Simulation summary

* Ga5PAs2Sb2 (space group #160): r²SCAN+D4 unit cell volume (hexagonal axes) 729.3 Å³, number of formula units Z 3